Compound; Symmetry; Functional; Result
CdSc2O4; Fd-3m; r2SCAN; cell volume V (56 atoms) 727.4 Å³
VMn2; I4/mmm; LDA; cell volume V (6 atoms) 64.66 Å³
Ni2Sb2Se5; Cm; r²SCAN+rVV10; "cell volume V 797.4 Å³; number of formula units Z 4"
PtAu; Pm-3m; r2SCAN; "cell volume V 33.27 Å³; number of atoms in the cell 2"